First-principles data

According to Boltzmann equation in PET-MAD, on a structure that the potential relaxed and DFT didn't, Sr7Pb3N2 [Cmmm, No. 65] (temperature: 300) has a mean relative phonon linewidth at 300 K (BTE, machine-learning potential) of 3.49 %, a κC/(κP + κC) at 300 K (phonon BTE, ML potential) of 12.91 %, a 4ph share of the total scattering rate of heat-carrying phonons at 300 K (phonon BTE with an ML potential) of 8.4 % and a thermal-conductivity-weighted median phonon mean free path at 300 K from the BTE with a machine-learning interatomic potential of 4.6 nm.